DFT results

With Boltzmann equation in r2SCAN+U, we obtain for monoclinic K3NaNi2O4 (potassium sodium nickel oxide) [C2/m, no. 12] (temperature: 300) a mean relative phonon linewidth at 300 K (BTE, r2SCAN+U) of 14.19 %.
With Boltzmann equation in r2SCAN+U, we obtain for orthorhombic ferric arsenate (FeAsO4) [Cmmm, no. 65] (temperature: 300) a mean relative phonon linewidth at 300 K (BTE, r2SCAN+U) of 1.26 % and a relative contribution of phonon coherences to the lattice thermal conductivity at 300 K (BTE, r2SCAN+U) of 1.28 %.
With Boltzmann equation in r2SCAN+U, we obtain for tetragonal BO4W [I41/amd, no. 141] (temperature: 300) a mean relative phonon linewidth at 300 K (BTE, r2SCAN+U) of 0.64 % and a relative contribution of phonon coherences to the lattice thermal conductivity at 300 K (BTE, r2SCAN+U) of 0.73 %.